Calculated properties

When VCsSbI₆ [P312, No. 149] is calculated with r2SCAN + spin-orbit coupling, the MAE per unit volume is 0.040 MJ/m³ and the MAE is 0.11 meV per magnetic atom.
When V5CAs3 [P63/mcm] is calculated with r2SCAN + spin-orbit coupling, the MAE per unit volume is -0.058 MJ/m³ and the MAE is -0.021 meV per magnetic atom.
We ran r2SCAN + spin-orbit coupling on FeLiBr₄ [I4̄, No. 82] and found that its MAE per unit volume is 0.039 MJ/m³ and its MAE is 0.043 meV per magnetic atom.
When VRbCl₃ [P6₃/mmc, No. 194] is calculated with r2SCAN + spin-orbit coupling, the MAE per unit volume is -0.066 MJ/m³ and the MAE is -0.052 meV per magnetic atom.
We ran r2SCAN + spin-orbit coupling on Rb2CrBrCl3 [Aea2] and found that its MAE per unit volume is -0.12 MJ/m³, its MAE is -0.15 meV per magnetic atom and its total spin magnetisation (μ₀M_spin) is 0.23 T. Experimentally, Rb2CrBrCl3 (phase not stated) has a saturation magnetisation of 0.225 T.
When Co3Ni4Ir2 [C2/m] is calculated with r2SCAN + spin-orbit coupling, the MAE per unit volume is 6.72 MJ/m³, the MAE is 0.63 meV per magnetic atom, the μ₀H_K is 14 T, the magnetic hardness parameter √(K/(μ₀M_s²)) is 2.41, the theoretical maximum energy product is 289 kJ/m³ and the total spin magnetisation (μ₀M_spin) is 1.21 T.
We ran r2SCAN + spin-orbit coupling on IrFeZr₂ [P4/mmm, No. 123] and found that its MAE per unit volume is -0.60 MJ/m³ and its MAE is -0.26 meV per magnetic atom.
We ran r2SCAN + spin-orbit coupling on MnFr₂Cl₅ [I4mm, No. 107] and found that its MAE per unit volume is 0.16 MJ/m³, its MAE is 0.27 meV per magnetic atom and its total spin magnetisation (μ₀M_spin) is 0.17 T.